Computed values

Crystal; Space group; System; Method; Result; expt.
PaMnKO5; C2/c; -; HSE06; maximum absolute local magnetic moment on Mn (atomic-sphere integration) 2.42 μ_B; -
Pd2CoCs2S4; Fmmm; -; r2SCAN+rVV10; electron effective mass 1.30 mₑ; -
In5CdLa; P4/mmm; -; r2SCAN; "Hill shear modulus 19.09 GPa; modulus of elasticity (Hill average) 50.74 GPa; C11 72.56 GPa; C12 33.72 GPa; C13 37.85 GPa; C44 19.46 GPa"; -
orthorhombic FeLaO3; -; -; r2SCAN+U; net spin moment 0.00 μB/atom; saturation moment per atom 0.0088 μB (orthorhombic perovskite, single crystal, in a saturating field, weak ferromagnetic moment of canted antiferromagnet, bulk)
tetragonal TiAl(110)/cubic ZnSe(100) junction; -; -; r2SCAN+rVV10; "shortest interatomic distance across the interface 2.64 Å; interfacial dipole -0.25 eV"; -
TiMnBa2O6; Fm-3m; -; r2SCAN+U; "Vzz at the Ba nucleus 0.00 ×10²¹ V/m²; Vzz at the Mn nucleus 0.062 ×10²¹ V/m²; ηQ(Mn) 0.00; absolute value of eQV_zz/h at the manganese nucleus 0.497 MHz; position of the highest-frequency peak in the manganese NQR spectrum 0.149 MHz; Vzz at the Ti nucleus 0.009 ×10²¹ V/m²"; -
Sn4NiRu; R-3m; -; PET-OMat-S (machine-learned potential); lowest ω_opt(Γ) (< 0 if imaginary) 69.62 cm^-1; -
IrAg3O4; P4_122; -; r2SCAN; electron effective mass 3.50 mₑ; -
Pu3PtIn3Ge2; P-62m; -; r2SCAN; "unscreened plasma frequency 1.39 eV; r.m.s. Fermi speed 1.39 ×10⁵ m/s; ρλ 49.7 ×10⁻¹⁶ Ω m²; lowest plasma frequency ωp 0.95 eV; largest intraband plasma frequency 1.57 eV; best-axis ρλ 40.4 ×10⁻¹⁶ Ω m²"; -
Ti2Co6B; Fm-3m; -; r2SCAN; "magnetization 0.35 T; Fermi-level spin polarization -85 %"; -
LaNaK2F6; P4/mcc; -; HSE06; total-energy difference E − E(ordered I4/m) 54.74 meV per atom; -
Nb2Ba2O7; Cmc2_1; O-site N (NO), site at 0 0.15 0.98, multiplicity 4, Wyckoff letter a; HSE06; "transition level ε(2+/3+) measured from the VBM 1.20 eV; transition level ε(2+/3+) measured down from the CBM 3.06 eV; transition level ε(-/0) measured from the VBM 1.88 eV; transition level ε(-/0) measured down from the CBM 2.38 eV"; -